Computed values

| Formula | Symmetry | Functional | Remark | Result |
|---|---|---|---|---|
| Na$_2$CuAsSe$_4$ | I$\bar{4}$2m | r²SCAN | - | unit cell volume 423.7 Å³; number of formula units Z 2; volume per atom 26.48 Å³ |
| SrMnPu$_2$N$_4$ | Cmcm | r²SCAN | - | unit cell volume 485.4 Å³; number of atoms in the cell 32 |
| ZrPd$_2$Ge$_3$ | I4/mmm | r²SCAN | - | unit cell volume (24 atoms) 422.1 Å³ |
| Pb$_5$Bi$_3$ | Amm2 | r2SCAN+rVV10 | - | unit cell volume 505.1 Å³; number of formula units Z 2 |
| ZrPd$_3$ | Pm$\bar{3}$m | EAM (force field) | - | unit cell volume (4 atoms) 68.54 Å³ |
| cubic perovskite SrNbO$_3$ | - | r2SCAN+rVV10 | - | unit cell volume 65.35 Å³; number of atoms in the cell 5; volume per atom 13.07 Å³ |
| chromium tantalate | P4$_2$/n | r2SCAN+U | - | unit cell volume (Z = 8) 649.0 Å³ |
| PdPt$_5$Fe$_2$ | I4/mmm | EAM (force field) | not the ground state | unit cell volume (16 atoms) 222.2 Å³ |
| ScIn$_3$S$_6$ | I4$_1$/amd | r2SCAN+rVV10 | - | unit cell volume (Z = 8) 1870 Å³ |
| B-tantalum pentoxide | - | r2SCAN+rVV10 | - | unit cell volume (Z = 4) 330.7 Å³ |
| Hf$_3$Ti$_2$In | Cmmm | GGA-PBEsol | - | unit cell volume (12 atoms) 236.6 Å³ |
| AlTa(PO4)2(SO4) | Cc | r²SCAN | - | unit cell volume (68 atoms) 901.0 Å³; volume per atom 13.25 Å³ |
| Li5Sr3Ag2 | P4/mbm | r²SCAN | - | unit cell volume (Z = 2) 568.8 Å³ |
| Rh$_2$Pt$_7$ | Fmmm | HSE | - | unit cell volume 532.1 Å³; number of formula units Z 4; volume per atom 14.78 Å³ |
| ThPtGa | P$\bar{6}$2m | GGA-PBEsol | - | unit cell volume 185.9 Å³; number of atoms in the cell 9 |
| Mg$_3$Pd$_2$AuH$_3$ | P2/m | r²SCAN | - | unit cell volume (Z = 1) 110.0 Å³; volume per atom 12.22 Å³ |
| Cs$_2$TlCl$_5$ | I4mm | PET-OMAD-S+D3(BJ) (machine-learned potential) | - | unit cell volume (Z = 2) 528.0 Å³; volume per atom 33.00 Å³ |
| WGe2 | I4/mmm | GGA-PBEsol | - | unit cell volume (6 atoms) 89.47 Å³ |
| YSc | P-6m2 | GGA-PBE | - | unit cell volume 57.40 Å³; number of atoms in the cell 2 |
| PtCu$_5$ | C2/m | PET-OMAD-S (machine-learned potential) | - | unit cell volume 144.6 Å³; number of formula units Z 2 |
| ZB gallium arsenide | - | PBEsol+D3(BJ) | - | unit cell volume (8 atoms) 180.2 Å³ |
| Al$_5$P$_3$Sb$_2$ | C2 | MACE-MPA-0 (machine-learned potential) | - | unit cell volume 475.8 Å³; number of formula units Z 2 |
| gold(I) iodide | Cmcm | PET-MAD-S 1.6 (machine-learned potential) | - | unit cell volume (Z = 4) 232.3 Å³ |
| Tl2HgSiSe4 | I-42m | GGA-PBEsol | - | unit cell volume 418.9 Å³; number of formula units Z 2 |
| NaHfSb$_2$ | R$\bar{3}$m | r2SCAN+rVV10 | - | unit cell volume (hexagonal axes, Z = 3) 325.6 Å³; volume per atom 27.13 Å³ |
| EuAtCl | Pnma | r2SCAN+rVV10 | - | unit cell volume (Z = 4) 374.2 Å³ |
| RbZnI3 | C2/m | HSE | - | unit cell volume (Z = 4) 899.7 Å³ |
| Mo$_3$PdSe$_8$ | R$\bar{3}$ | r²SCAN | - | unit cell volume (hexagonal axes) 726.8 Å³; number of atoms in the cell 36 |
| HfZr$_3$Ir$_4$Ni$_4$ | Cm | r2SCAN+rVV10 | - | unit cell volume 375.4 Å³; number of atoms in the cell 24; volume per atom 15.64 Å³ |
| zincblende zinc telluride | - | LDA | - | unit cell volume (8 atoms) 216.3 Å³ |
| GaAlSb$_2$ | R3m | MACE-MPA-0+D3(BJ) (machine-learned potential) | - | unit cell volume (hexagonal axes) 691.1 Å³; number of formula units Z 6; volume per atom 28.80 Å³ |
| CaGa2Ge2O8 | P-1 | r2SCAN+rVV10 | - | unit cell volume 724.9 Å³; number of formula units Z 4 |